crystal, symmetry, method, result
omega-phase titanium, -, EAM (force field), cell volume 54.32 Å³; number of atoms in the cell 3; volume per atom 18.11 Å³
ordered In0.75Ga0.25Te, "I422, No. 97", DFT-PBEsol, cell volume 470.4 Å³; number of atoms in the cell 16